First-principles data

With r²SCAN, we obtain for wurtzite aluminum nitride (P63mc) a cell volume V of 41.54 Å³, a number of formula units Z of 2 and a volume per atom of 10.38 Å³.
With r²SCAN, we obtain for rhombohedral Sc-Al-Ga compound Sc2AlGa3 (R-3m) a unit cell volume (hexagonal axes) of 311.6 Å³ and a number of formula units Z of 3.
Calculations on triclinic La2B4O8BrCl (P1) with r²SCAN yield a volume of the unit cell of 221.1 Å³, a number of formula units Z of 1 and a volume per atom of 13.82 Å³.
With GGA-PBEsol, we obtain for Th2Ir2Pb (Cmmm) a unit cell volume (10 atoms) of 239.7 Å³.
With r²SCAN+rVV10, we obtain for tetragonal V-W-Cr compound V4W3Cr (P4/mmm) a unit cell volume of 110.4 Å³, a number of formula units Z of 1 and a volume per atom of 13.80 Å³.
Calculations on hexagonal Au-Ag-Sn compound Au3Ag3Sn2 (P-6m2) with AM05 yield a conventional cell volume (Z = 1) of 146.0 Å³ and a volume per atom of 18.25 Å³.
With r²SCAN, we obtain for CsNaMg2Sb2 (C2/m) a cell volume of 390.5 Å³ and a number of formula units Z of 2.
Calculations on rhombohedral ScAlN2 (scandium aluminum nitride) (R3m) with PET-OMat-S+D3(BJ) (machine-learned potential) yield a cell volume (hexagonal axes) of 148.4 Å³, a number of formula units Z of 3 and a volume per atom of 12.36 Å³.
With MACE-MPA-0 (machine-learned potential), we obtain for monoclinic Bi2TaNbO8 (bismuth tantalum niobium oxide) (P2) a volume of the conventional unit cell of 166.9 Å³, a number of formula units Z of 1 and a volume per atom of 13.91 Å³.
Calculations on Ca2PdO3 (Immm) with r²SCAN yield a conventional cell volume of 157.3 Å³ and a number of atoms in the cell of 12.
Calculations on triclinic Bi9Se4S2 (P-1) with PET-OMAD-S (machine-learned potential) yield a cell volume V of 426.7 Å³ and a number of formula units Z of 1.
Calculations on rhombohedral GeSi4 (R-3m) with PET-MAD-S 1.6 (machine-learned potential) yield a volume of the unit cell (hexagonal axes) of 619.2 Å³ and a number of atoms in the cell of 30.
Calculations on trigonal Ni5Cu4Sn2Sb (nickel copper tin antimonide) (P3m1) with r²SCAN yield a volume of the unit cell of 159.7 Å³, a number of formula units Z of 1 and a volume per atom of 13.31 Å³.
Calculations on orthorhombic Hf-Pt-Ni compound Hf2PtNi (Amm2) with DFT-LDA yield a conventional cell volume (8 atoms) of 133.6 Å³ and a volume per atom of 16.70 Å³.
Calculations on MoS3 (Imma) with DFT-LDA yield a volume of the unit cell (Z = 4) of 290.1 Å³ and a volume per atom of 18.13 Å³.
With r²SCAN, we obtain for orthorhombic WSi3 (tungsten silicide) (Cmcm) a volume of the conventional unit cell (Z = 4) of 226.2 Å³.
With r²SCAN+U, we obtain for cubic RbMnCrF6 (rubidium manganese chromium fluoride) (F-43m) a unit-cell volume (Z = 4) of 531.0 Å³.
With r²SCAN, we obtain for monoclinic HfSiP2N6 (C2/c) a unit cell volume (Z = 4) of 375.2 Å³.
With r²SCAN, we obtain for rhombohedral HgGa4As4S (R3m) a volume of the unit cell (hexagonal axes, Z = 3) of 699.3 Å³.
With r²SCAN, we obtain for rhombohedral HgZnSSe (R3m) a volume of the conventional unit cell (hexagonal axes) of 583.2 Å³ and a number of atoms in the cell of 24.
With PBE+D3(BJ), we obtain for monoclinic YTaCl8 (yttrium tantalum chloride) (P2) a unit cell volume (10 atoms) of 279.3 Å³ and a volume per atom of 27.93 Å³.
Calculations on SiGe9 (Cm) with PET-OMAD-S (machine-learned potential) yield a unit cell volume of 449.1 Å³ and a number of formula units Z of 2.
With r²SCAN, we obtain for monoclinic YSc2In2N5 (yttrium scandium indium nitride) (C2/m) a unit-cell volume of 251.9 Å³ and a number of formula units Z of 2.
Calculations on hcp Pd (P63/mmc) with GFN1-xTB (tight binding) yield a unit cell volume of 31.75 Å³ and a number of atoms in the cell of 2.
With r²SCAN, we obtain for cubic Nb-W compound Nb3W5 (Im-3m) a unit cell volume of 264.5 Å³ and a number of formula units Z of 2.
Calculations on MgAuGa (F-43m) with SevenNet-l3i5 (machine-learned potential) yield a unit-cell volume of 249.5 Å³, a number of formula units Z of 4 and a volume per atom of 20.79 Å³.
With SCAN, we obtain for BaCaAuSb (F-43m) a unit cell volume (16 atoms) of 490.9 Å³.
Calculations on orthorhombic Ta2MoCN2 (Amm2) with GGA-PBE yield a conventional cell volume of 137.7 Å³ and a number of formula units Z of 2.
Calculations on tetragonal Ta-Ir-Ni-Al compound TaIrNiAl (P4mm) with GGA-PBEsol yield a unit cell volume (4 atoms) of 54.76 Å³ and a volume per atom of 13.69 Å³.
With AM05, we obtain for orthorhombic In2GaAs3 (indium gallium arsenide) (Imm2) a unit cell volume (Z = 2) of 317.4 Å³.
With PET-MAD-S 1.6 (machine-learned potential), we obtain for orthorhombic ruthenium (Cmcm) a volume of the conventional unit cell (4 atoms) of 54.06 Å³ and a volume per atom of 13.52 Å³.
With DFT-LDA, we obtain for tetragonal NaLiSe (sodium lithium selenide) (P4/nmm) a cell volume (6 atoms) of 112.8 Å³ and a volume per atom of 18.79 Å³.